Calculated properties

Formula & Symmetry & Theory & Result \\
\hline
YScCmSbO7 & Imma, orthorhombic & r²SCAN & electron effective mass along c 0.50 m0; a-axis electron effective mass 0.58 m0; electron effective mass along the b axis 0.60 m0 \\
Fe2HBr6 & P-1 & r2SCAN+U+rVV10 & m_n* at 6° to the bc-plane normal 18 m0 \\
ordered Mg0.5Zn0.5Te & R3m, rhombohedral & r2SCAN+rVV10 & in-plane (ab) electron effective mass 0.13 m0; electron effective mass along c 0.24 m0 \\
GaSeI & Pca2_1, orthorhombic & r2SCAN+rVV10 & electron effective mass along c 0.33 m0; electron effective mass along the b axis 0.56 m0; a-axis electron effective mass 0.59 m0 \\
C15H12N2O3 & P21 & r2SCAN+rVV10 & electron effective mass along the b axis 5.1 m0; electron effective mass at 6° from the a axis 6.6 m0; conduction-band effective mass at 6° from the normal to the (001) plane 23 m0 \\
alpha-Na2S2 & P-62m & r²SCAN & in-plane (ab) electron effective mass 3.1 m0; electron effective mass along c 0.15 m0 \\
thallium titanium sulfide Tl2TiS3 & P2_1/m, monoclinic & r2SCAN+rVV10 & electron effective mass along the b axis 0.77 m0; effective electron mass at 5° to the [10−1] direction 2.8 m0; effective electron mass at 10° to the [101] direction 13 m0 \\
C14H14N4O6 & P-1, triclinic & r2SCAN+rVV10 & effective electron mass at 20° to the [1−10] direction 2.6 m0; effective electron mass at 18° to the [110] direction 3.9 m0 \\
Rb2MgCdBi2 & P-4m2 & r2SCAN+rVV10 & in-plane (ab) electron effective mass 0.059 m0; electron effective mass along c 0.17 m0 \\
strontium yttrium vanadium oxide Sr2YVO6 & C2/m, monoclinic & r²SCAN & electron effective mass along the b axis 0.91 m0; electron m* at 4° relative to the c axis 1.0 m0; m_n* at 4° to the bc-plane normal 2.3 m0 \\
Ba3MgGe2O8 & P-3, trigonal & r²SCAN & in-plane (ab) electron effective mass 0.41 m0; electron effective mass along c 0.42 m0 \\
barium uranium vanadium sulfide Ba3U2VS9 & P-3m1, trigonal & r2SCAN+rVV10 & in-plane (ab) electron effective mass 3.7 m0 \\